| formula | space group | case | functional | remark | result | experiment |
|---|---|---|---|---|---|---|
| rhombohedral F3 Mo1 Na3 O3 | R3 | neutral vacancy on the Na sublattice (site 3 of 3), calculated in a cell of 30 atoms | r2SCAN+D3(BJ)-ATM | - | net spin moment of the cell 1 μB; largest spin moment on one atom 0.259 μB | - |
| (111) monoclinic As3 Sr2 Zn2 surface | C2/m | - | r²SCAN | - | surface energy 0.6 J/m² | - |
| rhombohedral In1 O3 Sc1 | R32 | lattice fixed to that of InGaO3 | r²SCAN | - | theoretical smallest direct gap 4.206 eV | - |
| monoclinic Co1 In1 Y4 | C2/c | - | r²SCAN | - | quadrupole coupling size (In) 187 MHz; highest NQR line (In) 29.7 MHz | - |
| triclinic Mn2 O20 Ta6 Zn3 | P1 | - | r2SCAN+U | - | hole mass (at 20° from the normal to the bc plane) 5.6 m_e; hole mass (at 24° from [1−11]) 7.3 m_e; hole mass (at 20° from b) 16 m_e | - |
| tetragonal N2 O5 Zr4 | I4cm | T = 600 K | r²SCAN | - | lattice thermal conductivity (a) 3.7 W/(m K); lattice thermal conductivity (b) 3.7 W/(m K); lattice thermal conductivity (c) 4.0 W/(m K) | - |
| orthorhombic As2 C1 Nb4 | Pbam | - | r²SCAN | - | electrons per atom (filled shells, As 4p) 3.5; band centre from the Fermi level (filled shells, As 4p) -4.42 eV | - |
| hexagonal Cu1 Mg14 Zn1 | P-6m2 | - | r²SCAN | - | volume 21 Å³ per atom | - |
| Ta4WMn5 | P4/mmm | - | r²SCAN | - | elastic constant (C11) 510 GPa; elastic constant (C12) 143 GPa; elastic constant (C13) 142 GPa; elastic constant (C33) 509 GPa; elastic constant (C44) 106 GPa; elastic constant (C66) 106 GPa | - |
| orthorhombic Cr3C2 | - | - | vdW-DF2 | - | formation energy 0.1 eV per atom | formation enthalpy = -87.8 kJ/mol (orthorhombic, 298 K) |
| YScPt2Ga2 | P-3m1 | - | r²SCAN | - | electrons per atom (filled shells, Y 4d) 1.9; band centre from the Fermi level (filled shells, Y 4d) -2.68 eV; electrons per atom (filled shells, Sc 3d) 1.8; band centre from the Fermi level (filled shells, Sc 3d) -2.46 eV; electrons per atom (filled shells, Pt 5d) 8.9; band centre from the Fermi level (filled shells, Pt 5d) -3.59 eV | - |
| AgSO3F | P21 | Ag vacancy, site 2a at 0.21 0 0.19 | r2SCAN with HSE06 band edges | further charges may be stable; Its formation energy is below zero at every Fermi level, so either the crystal takes up this defect in bulk, or a competing phase that would limit it isn't listed | zero phonon line (electron capture at charge 0) 2.66 eV; relaxation energy (electron capture at charge 0) 1.19 eV; mean phonon energy (electron capture at charge 0) 67 meV; classical barrier to nonradiative capture (electron capture at charge 0) 0.45 eV; emission peak if radiative (electron capture at charge 0) 1.47 eV; emission width at 300 K (electron capture at charge 0) 0.72 eV | - |